{"compound": "IrB", "space_group": "P6_3/mmc", "method": "r²SCAN", "iridium 5d occupation number per atom": 7.8, "occupied Ir 5d band centre relative to EF [eV]": -4.21, "boron 2p occupation number per atom": 2.5, "occupied B 2p band centre relative to EF [eV]": -6.54}
{"compound": "F-43m ThNiSn(110) on Pbam PbZrO3(100)", "method": "r²SCAN+rVV10", "work of separation per unit area [J m-2]": 1.42, "minimum atom–atom distance between film and substrate [Å]": 2.06, "dipole-induced potential shift at the interface [eV]": 0.63}
{"compound": "AgCuS", "space_group": "Pnma", "system": "interstitial Cu", "method": "r²SCAN with HSE06 band edges", "(0/+) CTL above the VBM [eV]": 1.13, "(0/+) CTL below the CBM [eV]": 0.09}
{"compound": "Hf4Ir7Ga6", "space_group": "Im-3m", "method": "r²SCAN", "R at λ = 450 nm [%]": 57, "R at λ = 550 nm [%]": 54, "R at λ = 633 nm [%]": 52, "R at λ = 650 nm [%]": 50}
{"compound": "2H-CrS2", "space_group": "P63/mmc", "method": "PET-MAD-S 1.6+D3(BJ) (machine-learned potential)", "frequency of the lowest Γ-point optical mode (negative values denote imaginary frequencies) [1/cm]": 32.41}
{"compound": "AlSn2NbO6", "space_group": "R3", "method": "r²SCAN", "mass density [g/cc]": 4.66, "cohesive energy Ec [eV atom⁻¹]": 5.72}
{"compound": "YMg2ZrAu4", "space_group": "P4/mmm", "method": "r²SCAN", "phonon energy at which the cumulative resistivity at 77 K reaches 50% of its total [meV]": 5.3}
{"compound": "BeMnF6", "space_group": "P2_1/c", "method": "r²SCAN", "calculated smallest direct band-gap energy Eg,dir [eV]": 2.86}
{"compound": "VW4Cr3", "space_group": "P4/mmm", "method": "r²SCAN", "electric field gradient (EFG) Vzz at vanadium nuclei [×10²¹ V/m²]": 1.27, "EFG asymmetry (V)": 0.00, "modulus of the vanadium nuclear quadrupole coupling e²Qq/h [MHz]": 1.60, "highest ν_NQR(V) [MHz]": 0.343}
{"compound": "Rb2Tl2Te2Se", "space_group": "C2/m", "method": "r²SCAN+rVV10", "optical absorption per unit volume of a small spherical particle in water between 400 and 700 nm [μm²/μm³]": 20, "optical absorption per unit volume of a small spherical particle in water between 700 and 1350 nm [μm²/μm³]": 2.2}
{"compound": "RbCl (100)/AgScSe2 (0001) stack, coincidence cell 2", "method": "r²SCAN+rVV10", "work of separation per unit area [J m-2]": 0.644, "minimum atom–atom distance between film and substrate [Å]": 2.46, "dipole-induced potential shift at the interface [eV]": -0.544}
{"compound": "SrLa2C6", "space_group": "P2_1/c", "system": "temperature: 300", "method": "Boltzmann equation in r²SCAN", "orientation-averaged phonon thermal conductivity at room temperature from r²SCAN Boltzmann transport calculations [W m-1 K-1]": 3.21, "smallest principal value of the lattice thermal conductivity tensor at room temperature from the Boltzmann transport equation with r²SCAN [W m-1 K-1]": 2.50, "κph anisotropy ratio (max/min, 300 K, r2SCAN-BTE)": 1.47, "average frequency-normalised phonon linewidth at room temperature (Boltzmann transport, r2SCAN) [%]": 2.64, "fraction of the phonon thermal conductivity carried by interband tunneling at room temperature (r2SCAN BTE) [%]": 6.96}
{"compound": "C16H12CoO6", "space_group": "P2_1/c", "method": "r²SCAN+rVV10", "modulus of rigidity (G) [GPa]": 13.3, "Young's modulus [GPa]": 34.6, "Poisson's ratio": 0.30, "mass density [g/cc]": 1.81, "bulk modulus of elasticity [GPa]": 14.9, "elastic anisotropy (universal index)": 7.9}
{"compound": "Sr2MgTeO6", "space_group": "R-3", "method": "r²SCAN", "mass density [g/cc]": 5.65, "E_hull (compound itself excluded from the hull) [meV atom⁻¹]": -64, "cohesive energy Ec [eV atom⁻¹]": 5.01}
{"compound": "Pt4CuIn3", "space_group": "Pbam", "system": "no spin", "method": "r²SCAN+rVV10", "ΔHf [eV atom⁻¹]": -0.42}
{"compound": "Ti3Rh5", "space_group": "Pbam", "method": "r²SCAN", "Ti 3d PDOS at EF (states/eV/Ti atom)": 0.40, "Rh 4d PDOS at EF (states/eV/Rh atom)": 0.42}
{"compound": "AsSeCl", "space_group": "P6_3mc", "system": "2D form, 2 layers", "method": "r²SCAN+D4", "cleavage energy Ecl [J m-2]": 0.33}
{"compound": "chalcopyrite ZnSnAs2", "space_group": "I-42d", "system": "(116) surface", "method": "r²SCAN+rVV10", "specific surface energy [J m-2]": 0.87}
{"compound": "Cu2AlBS4", "space_group": "I-4", "system": "Ni-for-Cu substitution, site 2c at 0 0.5 0.25", "method": "r²SCAN with HSE06 band edges", "no-phonon line energy for hole trapping by the defect in charge state -1 [eV]": 2.18, "Franck–Condon relaxation energy on hole trapping by the -1 charge state [eV]": 0.16, "average vibrational quantum for hole capture by a center of charge -1 [meV]": 45, "lower bound on the HR factor for hole capture at charge -1": 3.6, "classical NMP hole-capture barrier (initial charge state -1) [eV]": 6.21, "luminescence band maximum for radiative capture of a hole by the defect with charge -1 [eV]": 2.02}
{"compound": "Ti4Pt", "space_group": "R-3m", "method": "r²SCAN", "frequency of the lowest Γ-point optical mode (negative values denote imaginary frequencies) [1/cm]": 143.6}
{"compound": "ordered CdS0.25Te0.75", "space_group": "R3m", "method": "PET-OMat-S (machine-learned potential)", "cell volume per atom [A^3/atom]": 33.7}
{"compound": "chalcopyrite BeSiAs2", "space_group": "I-42d", "system": "Be on Si's site", "method": "r²SCAN with HSE06 band edges", "remark": "further charges may be stable", "unpaired-electron count n_unp at a net charge of 0": 0.00, "unpaired-electron count n_unp at a net charge of -1": 1, "unpaired-electron count n_unp at a net charge of -2": 0.00}
{"compound": "pyrite-type PbO2", "system": "at 300 K", "method": "r²SCAN", "median mean free path of heat-carrying phonons [nm]": 8.4, "median vg of heat-carrying phonons [km/s]": 2.1, "κ-weighted median phonon relaxation time [ps]": 4.6}
{"compound": "Ta6NiRh", "space_group": "Pm-3", "method": "r²SCAN", "density of states at the Fermi level [per eV per atom]": 0.60}